Computed values

crystal, space group, functional, reflectance (450 nm) [%], reflectance (550 nm) [%], reflectance (633 nm) [%], reflectance (650 nm) [%]
Ca2RhSnGe, C2/m, DFT (r2SCAN), 44, 46, 49, 49